Simulation summary

spinel AgIn5S8, p-type conduction; HSE06 + spin-orbit coupling; highest power factor over relaxation time (300 K): 41 ×10¹⁰ W/(m K² s); highest power factor over relaxation time (600 K): 50 ×10¹⁰ W/(m K² s); highest power factor over relaxation time (900 K): 54 ×10¹⁰ W/(m K² s)
rhombohedral Hf4N3 [R3m]; r2SCAN meta-GGA; volume: 13.2 Å³/atom
monoclinic Cu3Fe2O18Se6 [P21/c]; r2SCAN+U; hole mass (along b): 17 m_e; hole mass (along c): 50 m_e
trigonal PtSTe3Ti [P3m1], lattice parameters set to PtPdTe3S values; rVV10; lowest optical phonon at the zone centre (negative if imaginary): 46.32 cm⁻¹